Simulation summary

compound & symmetry & method & electron effective mass in the ab plane [m_0] & electron effective mass m$_e$* along the c direction [m_0] \\
\hline
RbNaSO4 & P31c & r2SCAN meta-GGA & 0.57 & 0.61 \\